Simulation summary

TiWCoCu (Pmmm) / optB88-vdW / lowest zone-center optical phonon frequency (negative if imaginary) 123.6 1/cm
UGa2InBr8 (P2/m) / r2SCAN+rVV10 / ΔE_hull 126 meV per atom / cohesive energy (E_coh) 3.23 eV atom⁻¹ / theoretical density 4.71 g cm⁻³ / ΔEf with SOC -1.004 eV atom⁻¹
Cd3ZnTe4 (I-42m) / r2SCAN+rVV10 / elastic shear modulus 15.8 GPa / elastic modulus 42.4 GPa / Poisson's ratio ν 0.34 / theoretical density 5.77 g cm⁻³ / B 44.9 GPa / elastic anisotropy (universal index) 0.88
K2CaCu2Br6 (C2/m) / r2SCAN+rVV10 / shortest Cu–Br bond length 2.35 Å / shortest Ca–Br bond length 2.86 Å / shortest K–Br bond length 3.23 Å
CuBaN (C2/c) / r²SCAN / plasma frequency ωp 0.31 eV / r.m.s. Fermi speed 1.91 ×10⁵ m/s / min. plasma freq. 0.22 eV / Drude plasma energy (maximum over directions) 0.36 eV / best-axis ρλ 830 ×10⁻¹⁶ Ω m²
AuK5As2 (P63/mmc) / r2SCAN with spin–orbit coupling (remark: The undoped crystal's own electrons and holes change the coefficient by 10 μV/K or more up to 10¹⁸ per cm³ at 600 K and up to 10¹⁹ at 900 K, and the second set's often at heavier doping and lower temperature too. Those values, of which some even have their sign reversed, hang on the gap, and on giving electrons and holes the same relaxation time. r2SCAN usually makes a gap too narrow. HSE06 gives these bands a gap of 1.00 eV) / electrical conductivity per relaxation time σ/τ of the undoped material at 600 K 0.0094 ×10¹⁸ per Ω m s / electrical conductivity per relaxation time σ/τ of the undoped material at 900 K 0.17 ×10¹⁸ per Ω m s
Pt3RhLa2As4 (P-4m2) / r²SCAN / calculated band gap 0.0 eV
Sn2UTl3S6 (C2/m) / HSE / calculated minimum direct energy gap 1.70 eV
Bi2AsS2 (C2/m), evaluated at temperature T = 600 K / r2SCAN+rVV10 / frequency ω at which the normalized cumulative κL of 100 nm grains reaches 50% 37 1/cm / frequency ω at which the normalized cumulative κL of 100 nm grains reaches 90% 82 1/cm
SrMg(SO4)2 (R-3), at 300 K / r²SCAN / 50% thermal conductivity accumulation frequency 71 1/cm / 90% thermal conductivity accumulation frequency 221 1/cm
MoWZr (Imma) / r²SCAN / bulk modulus B 210 GPa
ordered Sn0.5Ge0.5O2 (Cmmm) / GGA-PBEsol / harmonic average of the effective mass of holes over crystal directions 1.352 m_0
RhNi4Fe (Amm2) / r²SCAN / distance between nearest nickel atoms 2.49 Å / shortest Fe–Ni bond length 2.50 Å / shortest Ni–Rh bond length 2.51 Å
PdCoO2 on 3C-SiC(110) / r2SCAN with HSE06 band edges (remark: this method failed its lab check) / ΦBn -0.07 eV / ΦBp 2.29 eV
ordered Cd0.2Zn0.8Se (R3m), missing Se atom, at (0, 0, 0.64) on Wyckoff site 3a, growth optimized to form this defect / r2SCAN with HSE06 band edges / formation energy for EF in the middle of the band gap 0.19 eV
AgCaAs (P-6m2) / SCAN / electronic DOS in a window of about ±0.2 eV centered on the Fermi energy 0.111 states/eV per atom